Q: What does r2SCAN meta-GGA give for a (001)-oriented LaRu₂P₂ surface [I4/mmm] (terminated by half a plane of La, with P beneath)?
A: The surface energy is 1.05 J/m².

Q: What does r2SCAN+rVV10 give for the (021) surface of Gd7Pt2Te2 [Imm2]?
A: The surface energy is 1.04 J/m².

Q: What does DFT (PBEsol) give for a (110)-oriented Ti₅Si₄ surface [P4₁2₁2]?
A: The surface energy is 2.19 J/m².

Q: What does r2SCAN meta-GGA give for a (101̄1)-oriented hexagonal tungsten monocarbide surface [P6̄m2]?
A: The surface energy is 4.05 J/m².
In experiments on WC (P-6m2), the mean surface energy is 2.8 J/m².

Task: estimate the r2SCAN+U+rVV10 result for a (110)-oriented surface of CrF₄ (chromium(IV) fluoride) [C2/c] (F-terminated, with F, F, F, F and F beneath).
Answer: surface energy 0.13 J/m²

Q: What does r2SCAN meta-GGA give for a (202̄1)-oriented Mg₂ZnBN₃ surface [P6₃/mmc] (remark: may be polar)?
A: The surface energy is 1.38 J/m².

Q: What does r2SCAN meta-GGA give for a (101̄2)-oriented Sc₄AlN₃ surface [P6₃/mmc]?
A: The surface energy is 1.74 J/m².

Q: What does r2SCAN meta-GGA give for a (010)-oriented FeNi₂ surface [Immm]?
A: The surface energy is 2.59 J/m².

Task: estimate the HSE06 hybrid DFT result for a (010)-oriented CaBiO₃ surface [P2₁/c] (6.0 Å thick layer).
Answer: surface energy 0.75 J/m²

Task: estimate the r2SCAN+rVV10 result for a (210)-oriented CuAu-ordered InGaSb₂ surface.
Answer: surface energy 0.65 J/m²

Q: What does r2SCAN meta-GGA give for a (010)-oriented Ti₂VC₂ surface [C2/m] (Ti₂VC₂-terminated, with Ti₂VC₂ beneath)?
A: The surface energy is 1.94 J/m².

Q: What does HSE06 hybrid DFT give for the (110) surface of Mg2ZrTi [P4mm] (10.5 Å film) (remark: doubtful: it includes the strain energy of another functional's geometry)?
A: The surface energy is 1.41 J/m².

Q: What does r2SCAN+rVV10 give for a (010)-oriented FeSb₈(BF₄)₇F₃₆ surface [Pm] (remark: perhaps lowered by a distortion)?
A: The surface energy is 0.13 J/m².

Task: estimate the r2SCAN meta-GGA result for a (101)-oriented Pd₂₁Ge₈ surface [I4₁/a] (Pd-terminated, with Pd₂Ge beneath).
Answer: surface energy 1.41 J/m²

Task: estimate the r2SCAN+rVV10 result for a (011)-oriented CaPb₂S₃ surface [Immm].
Answer: surface energy 0.56 J/m²

Q: What does r2SCAN meta-GGA give for a (100)-oriented KLiS surface [P4/nmm] (12.8 Å thick layer)?
A: The surface energy is 0.48 J/m².

Task: estimate the MACE-MPA-0 (machine-learned potential) result for a (100)-oriented Pd₃Bi surface [Pmma] (11.7 Å thick layer).
Answer: surface energy 0.90 J/m²

Q: What does r2SCAN meta-GGA give for a (133̄)-oriented Na₃Ta₈N₁₂ surface [C2/m]?
A: The surface energy is 1.10 J/m².

Q: What does r2SCAN meta-GGA give for a (112̄0)-oriented BaZn₂F₆ surface [P3̄1m] (terminated by 2 F, with F beneath)?
A: The surface energy is 0.55 J/m².

Task: estimate the r2SCAN meta-GGA result for a (001)-oriented Sr₂AgCd₂V₃O₁₂ surface [I4₁/acd] (remark: perhaps lowered by a distortion).
Answer: surface energy 0.83 J/m²

Task: estimate the r2SCAN meta-GGA result for the (100) surface of SnRuTe [P21/c] (ending in Te over Ru).
Answer: surface energy 1.02 J/m²

Q: What does r2SCAN meta-GGA give for a (111)-oriented ScCoSb surface [F4̄3m]?
A: The surface energy is 1.32 J/m².

Task: estimate the r2SCAN meta-GGA result for the (102) surface of Zr2CoCuGe2 [I-42d] (no spin).
Answer: surface energy 2.15 J/m²

Task: estimate the r2SCAN meta-GGA result for a (110)-oriented FePd₅ surface [Cmmm] (terminated by half a plane of Fe, with Pd beneath).
Answer: surface energy 1.95 J/m²

Task: estimate the r2SCAN meta-GGA result for a (110)-oriented Pt₃Si surface [C2/m] (Pt-terminated, with Pt₂Si beneath).
Answer: surface energy 1.50 J/m²

Q: What does r2SCAN+rVV10 give for a (101̄)-oriented Er(OH)₂Cl surface [P2₁/m] (O-terminated, with H beneath)?
A: The surface energy is 0.65 J/m².

Q: What does r2SCAN+rVV10 give for a (103)-oriented Al₂CTe surface [I4̄2d]?
A: The surface energy is 1.29 J/m².

Q: What does r2SCAN+SOC give for a (100)-oriented TiBi₂ surface [Fddd] (4.3 Å thick layer) (remark: doubtful: it includes the strain energy of another functional's geometry)?
A: The surface energy is 0.65 J/m².

Task: estimate the r2SCAN+rVV10 result for the (110) surface of TiSi2O6 [C2/c].
Answer: surface energy 0.90 J/m²

Task: estimate the r2SCAN meta-GGA result for the (100) surface of Li4Mn(PO4)P [P-421m] (remark: perhaps lowered by a distortion).
Answer: surface energy 1.23 J/m²

Task: estimate the r2SCAN+SOC result for the (001) surface of CaLaAgSe3 [P21/m] (17.9 Å film) (remark: doubtful: it includes the strain energy of another functional's geometry).
Answer: surface energy 0.37 J/m²

Task: estimate the r2SCAN+rVV10 result for a (211)-oriented Rb₂HgAsBr₆ surface [Fm3̄m].
Answer: surface energy 0.15 J/m²